Computed values

DD-RSH-CAM gives lanthanum-site zirconium in orthorhombic ScLaO3 in Pnma a transition level above valence band (+1/0) of 5.72 eV, a transition level below conduction band (+1/0) of 1.50 eV, a transition level above valence band (0/-1) of 6.60 eV and a transition level below conduction band (0/-1) of 0.62 eV.
r2SCAN with HSE06 band edges predicts that calcium-site europium in orthorhombic CaSrSi in Pnma has a transition level above valence band (+1/0) of 0.20 eV and a transition level below conduction band (+1/0) of 0.66 eV.
r2SCAN+rVV10 with HSE06 band edges gives antisite tin on the sulfur sublattice in orthorhombic SnHfS3 in Pnma (site 4c at 0.17 0.25 0.49) (remark: further charges may be stable) a transition level above valence band (+4/+3) of 0.54 eV, a transition level below conduction band (+4/+3) of 1.13 eV, a transition level above valence band (+3/+2) of 0.64 eV, a transition level below conduction band (+3/+2) of 1.03 eV, a transition level above valence band (+2/+1) of 0.85 eV and a transition level below conduction band (+2/+1) of 0.82 eV.
HSE06 predicts that Mg on Cu's site in Cu2In2SeS3 in C2 has a transition level above valence band (+1/0) of 1.08 eV and a transition level below conduction band (+1/0) of 0.01 eV.
r²SCAN gives the complex formed by a molybdenum vacancy and sulfur-site nitrogen in 2H-MoS2 (remark: N_S–v_Mo(-1) can rearrange into a lower defect; N_S–v_Mo can rearrange into a lower defect) a transition level above valence band (0/-1) of -0.02 eV.
HSE06 predicts that zinc-site chromium in tetragonal ordered Hg0.5Cd0.25Zn0.25S in I-42m has a transition level above valence band (+2/+1) of 0.20 eV, a transition level below conduction band (+2/+1) of 1.17 eV, a transition level above valence band (+1/0) of 0.83 eV and a transition level below conduction band (+1/0) of 0.54 eV.
HSE06 predicts that a gallium vacancy in rhombohedral ordered Ga1.5Al0.5O3 in R-3 (site 6c at 0 0 0.32) has a transition level above valence band (-2/-3) of 1.93 eV and a transition level below conduction band (-2/-3) of 3.36 eV.
HSE06 predicts that yttrium-site vanadium in triclinic Y2BaSi2O7F2 in P-1 has a transition level above valence band (+2/+1) of 0.48 eV, a transition level below conduction band (+2/+1) of 6.45 eV, a transition level above valence band (+1/0) of 1.83 eV, a transition level below conduction band (+1/0) of 5.10 eV, a transition level above valence band (0/-1) of 3.96 eV and a transition level below conduction band (0/-1) of 2.97 eV.
DD-RSH-CAM predicts that antimony-site tin in monoclinic LaSb3Te6 in P21/m (site 2e at 0.61 0.25 0.14) has a transition level above valence band (0/-1) of 0.00 eV and a transition level below conduction band (0/-1) of 0.75 eV.
HSE06 gives an oxygen vacancy in monoclinic Al4SiO8 in C2/m (site 4i at 0.36 0 0.54) (remark: further charges may be stable) a transition level above valence band (+2/0) of 3.54 eV and a transition level below conduction band (+2/0) of 3.09 eV.
DD-RSH-CAM predicts that a selenium vacancy in tetragonal BeAg2SiSe4 in I-4 has a transition level above valence band (+2/0) of 0.98 eV, a transition level below conduction band (+2/0) of 1.92 eV, a transition level above valence band (0/-1) of 2.52 eV, a transition level below conduction band (0/-1) of 0.38 eV, a transition level above valence band (-1/-2) of 2.64 eV and a transition level below conduction band (-1/-2) of 0.26 eV.
HSE06 predicts that an oxygen vacancy in monoclinic K3SmP2O8 in P21/m (site 2e at 0.94 0.25 0.9) (remark: further charges may be stable; By its imaginary polar vibration the perfect crystal would distort at 0 K, and these numbers are for the undistorted form; 4f levels left out) has a transition level above valence band (+2/+1) of 1.95 eV, a transition level below conduction band (+2/+1) of 4.88 eV, a transition level above valence band (+1/0) of 2.66 eV and a transition level below conduction band (+1/0) of 4.18 eV.
r2SCAN with HSE06 band edges predicts that Ba on Ga's site in zinc-blende GaAs in F-43m has a transition level above valence band (+1/0) of 0.28 eV, a transition level below conduction band (+1/0) of 1.07 eV, a transition level above valence band (0/-1) of 0.62 eV and a transition level below conduction band (0/-1) of 0.73 eV.
PBE0 gives the complex formed by nitrogen-site carbon and aluminum-site beryllium in AlN (remark: Be_Al–C_N(+4) may not be converged) a transition level above valence band (+4/0) of 1.42 eV.
r2SCAN+rVV10 with HSE06 band edges gives antisite potassium on the terbium sublattice in rhombohedral TbKS2 in R-3m (remark: further charges may be stable; 4f levels left out) a transition level above valence band (-1/-2) of 0.98 eV and a transition level below conduction band (-1/-2) of 2.21 eV.
r2SCAN with HSE06 band edges gives lanthanum-site magnesium in monoclinic LaCN2Cl in P21/m (remark: further charges may be stable) a transition level above valence band (0/-1) of 0.98 eV and a transition level below conduction band (0/-1) of 3.68 eV.
r2SCAN with HSE06 band edges predicts that phosphorus-site selenium in monoclinic IrSbP in P21/c (remark: further charges may be stable) has a transition level above valence band (+1/-1) of 0.99 eV and a transition level below conduction band (+1/-1) of 0.46 eV.
HSE06 predicts that sulfur-site fluorine in cubic Na3AsS3 in P213 has a transition level above valence band (+1/0) of 1.49 eV, a transition level below conduction band (+1/0) of 1.94 eV, a transition level above valence band (0/-1) of 2.30 eV and a transition level below conduction band (0/-1) of 1.13 eV.
DD-RSH-CAM predicts that an interstitial hydrogen atom in monoclinic Sc2GeTe4 in C2/m has a transition level above valence band (+1/-1) of 0.29 eV and a transition level below conduction band (+1/-1) of 0.47 eV.
HSE06 gives Te on Tl's site in TlLuTe2 in R-3m a transition level above valence band (0/-1) of 0.00 eV and a transition level below conduction band (0/-1) of 0.96 eV.
r2SCAN with HSE06 band edges gives antisite silicon on the nitrogen sublattice in gamma-Si3N4 in Fd-3m a transition level above valence band (+3/+2) of 2.44 eV, a transition level below conduction band (+3/+2) of 2.31 eV, a transition level above valence band (+2/+1) of 2.82 eV, a transition level below conduction band (+2/+1) of 1.94 eV, a transition level above valence band (+1/0) of 3.07 eV and a transition level below conduction band (+1/0) of 1.68 eV.
r2SCAN+rVV10 with HSE06 band edges predicts that C on Sb's site in orthorhombic Sb2Se3 in Pnma (site 4c at 0.36 0.25 0.96) has a transition level above valence band (+1/0) of 0.94 eV, a transition level below conduction band (+1/0) of 0.47 eV, a transition level above valence band (0/-1) of 1.25 eV and a transition level below conduction band (0/-1) of 0.16 eV.
HSE06 predicts that a native nitrogen interstitial in wurtzite-derived BeSiN2 has a transition level above valence band (+3/+2) of 0.05 eV, a transition level below conduction band (+3/+2) of 6.46 eV, a transition level above valence band (+2/+1) of 0.59 eV, a transition level below conduction band (+2/+1) of 5.91 eV, a transition level above valence band (+1/0) of 2.21 eV and a transition level below conduction band (+1/0) of 4.29 eV.
HSE06 predicts that the complex formed by hafnium-site yttrium and oxygen-site carbon in m-HfO2 has a transition level above valence band (+3/+2) of 2.61 eV, a transition level below conduction band (+3/+2) of 3.08 eV, a transition level above valence band (+2/0) of 3.12 eV, a transition level below conduction band (+2/0) of 2.57 eV, a transition level above valence band (0/-2) of 3.38 eV and a transition level below conduction band (0/-2) of 2.31 eV.
HSE06 gives an interstitial hydrogen atom in rhombohedral K2GeI6O18 in R-3 a transition level above valence band (+1/-1) of 2.76 eV and a transition level below conduction band (+1/-1) of 1.77 eV.
HSE06 gives fluorine-site sulfur in hexagonal BaZnCO3F2 in P63/m (remark: further charges may be stable) a transition level above valence band (+3/+1) of 1.40 eV, a transition level below conduction band (+3/+1) of 5.74 eV, a transition level above valence band (+1/0) of 2.34 eV, a transition level below conduction band (+1/0) of 4.80 eV, a transition level above valence band (0/-1) of 2.99 eV and a transition level below conduction band (0/-1) of 4.15 eV.
HSE06 gives a native arsenic interstitial in triclinic Ga27As26N in P1 a transition level above valence band (+1/0) of 0.08 eV and a transition level below conduction band (+1/0) of 0.99 eV.
DD-RSH-CAM predicts that iodine-site fluorine in rhombohedral Re6Se7I4 in R3c (site 18b at 0.07 0.4 0.95) has a transition level above valence band (0/-1) of 2.33 eV and a transition level below conduction band (0/-1) of 0.55 eV.
HSE06 predicts that arsenic-site carbon in chalcopyrite-ordered In0.5Ga0.5As has a transition level above valence band (0/-1) of 0.02 eV and a transition level below conduction band (0/-1) of 0.84 eV.
r2SCAN+rVV10 with HSE06 band edges gives a tellurium vacancy in orthorhombic Te2SO7 in Pmn21 (remark: further charges may be stable; The perfect crystal gains by a distortion that a defect or a carrier set off in another calculation, so it is probably unstable at 0 K, and these numbers are for the undistorted form) a transition level above valence band (-3/-4) of 1.77 eV and a transition level below conduction band (-3/-4) of 2.68 eV.
HSE06 predicts that interstitial Ba in tetragonal BaTiO3 in P4mm (remark: By its imaginary polar vibration the perfect crystal would distort at 0 K, and these numbers are for the undistorted form) has a transition level above valence band (+2/+1) of 3.35 eV, a transition level below conduction band (+2/+1) of 0.00 eV, a transition level above valence band (+1/0) of 3.35 eV and a transition level below conduction band (+1/0) of 0.00 eV.
HSE06 gives aluminum-site silicon in monoclinic Al2GaN3 in Cm (site 2a at 0.67 0 0.33) a transition level above valence band (+1/0) of 4.63 eV and a transition level below conduction band (+1/0) of 0.05 eV.